DFT results

cubic HfTiMoCo (F-43m, no. 216), Mo_Hf×, 32-atom cell, from the pure elements; DFT (PBEsol); formation energy 0.1 eV
TaPd9Ga2 (P4/mmm), neutral Pd-on-Ta antisite, 48-atom cell, from the pure elements; DFT (PBEsol); formation energy 2.7 eV